Simulation summary

CdTe(110)/MgO(100) heterostructure, coincidence cell 2 / r2SCAN+rVV10 with HSE06 band edges / valence band discontinuity ΔEv (positive if higher in CdTe) 1.13 eV / conduction band discontinuity ΔEc (positive if higher in CdTe) -4.27 eV
AgCuS(010)/Ge(100) heterostructure / r2SCAN+rVV10 with HSE06 band edges / valence band discontinuity ΔEv (positive if higher in AgCuS) -0.734 eV / conduction band discontinuity ΔEc (positive if higher in AgCuS) -0.276 eV
RbN3(100)/Nb2O5(001) heterostructure / r2SCAN+rVV10 with HSE06 band edges / valence band discontinuity ΔEv (positive if higher in RbN3) 0.99 eV / conduction band discontinuity ΔEc (positive if higher in RbN3) 2.45 eV
RbPrSe2(10-14)/Si(110) heterostructure / r2SCAN+rVV10 with HSE06 band edges (remark: 4f levels left out) / valence band discontinuity ΔEv (positive if higher in RbPrSe2) -1.01 eV / conduction band discontinuity ΔEc (positive if higher in RbPrSe2) 0.390 eV
Pb2ZrTiO6(110) [perovskite (100)]/orthorhombic perovskite BaTiO3(100) heterostructure / r2SCAN+rVV10 with HSE06 band edges / valence band discontinuity ΔEv (positive if higher in Pb2ZrTiO6) 0.412 eV
PrOBr(001)/Cu2O(110) heterostructure / r2SCAN+rVV10 with HSE06 band edges (remark: 4f levels left out) / valence band discontinuity ΔEv (positive if higher in PrOBr) -3.55 eV / conduction band discontinuity ΔEc (positive if higher in PrOBr) -0.123 eV
GaP(110)/Ba2ZrO4(001) heterostructure / r2SCAN+rVV10 with HSE06 band edges / valence band discontinuity ΔEv (positive if higher in GaP) 0.937 eV / conduction band discontinuity ΔEc (positive if higher in GaP) -1.46 eV
RbHoSe2(10-14)/RbIO3(11-20) heterostructure / r2SCAN+rVV10 with HSE06 band edges (remark: 4f levels left out) / valence band discontinuity ΔEv (positive if higher in RbHoSe2) 2.17 eV / conduction band discontinuity ΔEc (positive if higher in RbHoSe2) 1.15 eV
WS2(0001)/CuInSe2(110) heterostructure / r2SCAN+rVV10 with HSE06 band edges / valence band discontinuity ΔEv (positive if higher in WS2) 0.0734 eV / conduction band discontinuity ΔEc (positive if higher in WS2) 0.836 eV
Na2Te(110)/KAgO(110) heterostructure / r2SCAN+rVV10 with HSE06 band edges / valence band discontinuity ΔEv (positive if higher in Na2Te) 0.839 eV / conduction band discontinuity ΔEc (positive if higher in Na2Te) 0.599 eV
F-43m InP(100) on Pnma CaH2(001) / r2SCAN+rVV10 with HSE06 band edges / valence band discontinuity ΔEv (positive if higher in InP) 1.64 eV / conduction band discontinuity ΔEc (positive if higher in InP) -1.11 eV
MgO(100)/Ga2Te5(121) heterostructure / r2SCAN+rVV10 with HSE06 band edges / valence band discontinuity ΔEv (positive if higher in MgO) -2.05 eV / conduction band discontinuity ΔEc (positive if higher in MgO) 3.15 eV
F-43m ZnSe(100) on R-3m LiCoO2(10-14) / r2SCAN+rVV10 with HSE06 band edges / valence band discontinuity ΔEv (positive if higher in ZnSe) 1.29 eV / conduction band discontinuity ΔEc (positive if higher in ZnSe) -0.62 eV
Cs2TeBr6(100)/BaO2(001) heterostructure / r2SCAN+rVV10 with HSE06 band edges / valence band discontinuity ΔEv (positive if higher in Cs2TeBr6) 0.119 eV / conduction band discontinuity ΔEc (positive if higher in Cs2TeBr6) -1.30 eV
GaAs(110)/CaZrO3(010) heterostructure, coincidence cell 4 / r2SCAN+rVV10 with HSE06 band edges / valence band discontinuity ΔEv (positive if higher in GaAs) 3.55 eV / conduction band discontinuity ΔEc (positive if higher in GaAs) -0.782 eV
F-43m AlAs(110) on F-43m CdS(110) / r2SCAN+rVV10 / valence band discontinuity ΔEv (positive if higher in AlAs) 0.80 eV